First-principles data

At the r²SCAN level, TiCu$_{3}$Ga in Cmcm shows an interband part of Im ε(ω) at a photon energy of 0.5 eV of 40, an interband part of Im ε(ω) at a photon energy of 0.75 eV of 35, an interband part of Im ε(ω) at a photon energy of 1 eV of 27, an interband part of Im ε(ω) at a photon energy of 1.25 eV of 26, an interband part of Im ε(ω) at a photon energy of 1.5 eV of 22 and an interband part of Im ε(ω) at a photon energy of 2 eV of 16.

At the r2SCAN+rVV10 level, AuGeTe in Pmn21 shows an elastic constant C$_{11}$ of 117 GPa, an elastic constant C$_{12}$ of 20.6 GPa, an elastic constant C$_{13}$ of 45.7 GPa, an elastic constant C$_{22}$ of 34.9 GPa, an elastic constant C$_{23}$ of 24.3 GPa and an elastic constant C$_{33}$ of 65.9 GPa.

According to r2SCAN+rVV10, LaAgSnSe3 in Cmcm has an electric field gradient V$_{zz}$ at Sn of -4.18 ×10²¹ V/m² and a η$_{Q}$(Sn) of 0.79.

According to r2SCAN+rVV10, a-Al$_{22.6}$Zr$_{8.2}$Hf$_{4.1}$Si$_{2.2}$O$_{62.9}$ (remark: a learned potential made the glass) has a material density of 4.634 g/cc, a Young modulus of 151.027 GPa, a mean number of nearest neighbours around a cation of 5.203, an average bond length of 1.935 Å and a formation energy of -3.366 eV/atom.

According to r²SCAN, the (123) facet of LiCuMgSnS$_{4}$ in I-4 (remark: may be polar) has an E$_{surf}$ of 0.66 J/m².

At the r²SCAN level, MgZrZnSn in Pmmm shows a compression modulus of 86 GPa.

According to r²SCAN, Pt5Cu2Si in Pbam has a N(E$_{F}$) with SOC of 0.55 per eV per atom and a cohesive energy with SOC of 5.11 eV/atom.

At the r²SCAN level, ScCu$_{5}$Zn$_{2}$ in P4/mmm (remark: metallic, and in good metals electrons carry most of the heat) shows a B/G of 2.86, a longitudinal elastic wave velocity (v$_{l}$) of 4.82 km/s, a transverse sound velocity of 2.36 km/s, a mean sound speed of 2.65 km/s, a Debye characteristic temperature of 333 K and an amorphous limit of the lattice thermal conductivity of 0.95 W/m-K.

According to r2SCAN with HSE06 band edges, interstitial Ge in Sr5Ge2N6 in C2/c (in equilibrium with the phases into which the crystal would decompose) (remark: further charges may be stable) has a formation energy E$_{f}$ of the defect with charge +3 for a Fermi level at the top of the valence band of 0.04 eV, a formation energy E$_{f}$ of the defect with charge +1 for a Fermi level at the top of the valence band of 2.63 eV, a formation energy E$_{f}$ of the defect with charge 0 for a Fermi level at the top of the valence band of 4.30 eV and a formation energy E$_{f}$ of the defect with charge -1 for a Fermi level at the top of the valence band of 6.24 eV.

At the HSE level, RbGaH4 in F-43m (-0.5% biaxial strain in the (111) plane) shows a computed smallest direct gap of 6.067 eV.

According to a dielectric-dependent hybrid + spin-orbit coupling, BaHf0.5Ti0.5O3/SrSnO3 on BaHf0.5Ti0.5O3(001) has a valence band offset of the first layer with respect to the second layer of 0.523 eV, a computed bandgap of the first layer of 4.217 eV and a computed bandgap of the second layer of 4.119 eV.

At the MACE-MPA-0 (machine-learned potential) level, Hg2Zn3Se4Te in R3m shows a cell volume per atom of 27.7 Å³/atom.

According to r²SCAN, Zr$_{3}$Ni$_{7}$P$_{4}$ in C2/m has an interband part of Im ε(ω) at a photon energy of 3 eV of 15 and an interband part of Im ε(ω) at a photon energy of 5 eV of 9.3.

At the r2SCAN+rVV10 level, ZrTe$_{2}$Br$_{5}$ in C2/m shows a compression modulus of 14 GPa.

According to HSE06 + spin-orbit coupling, p-type transport in Ca$_{3}$Al$_{2}$P$_{4}$ in C2/c has a maximum PF/τ at 300 K of 3.3 ×10¹⁰ W/(m K² s), a maximum PF/τ at 600 K of 8.7 ×10¹⁰ W/(m K² s) and a maximum PF/τ at 900 K of 15 ×10¹⁰ W/(m K² s).

According to r²SCAN, tetragonal ZrOS in P4/nmm (at 600 K) has a cutoff frequency for 50% of the phonon heat transport in 100 nm grains of 165 cm⁻¹ and a cutoff frequency for 90% of the phonon heat transport in 100 nm grains of 471 cm⁻¹.